Compound	Symmetry	Functional	Result
Cd₅STe₄	R3m	DFT (r2SCAN)	unit cell volume (hexagonal axes, 30 atoms) 994.5 Å³
Ba₂ZrTiO₆	P4mm	DFT (r2SCAN)	unit cell volume 139.5 Å³; number of atoms in the cell 10; volume per atom 13.95 Å³
Ti₅N₄	I4/m	DFT (r2SCAN)	unit cell volume 188.8 Å³; number of atoms in the cell 18
NaTiNBr	R3m	optB86b-vdW	unit cell volume (hexagonal axes) 192.7 Å³; number of atoms in the cell 12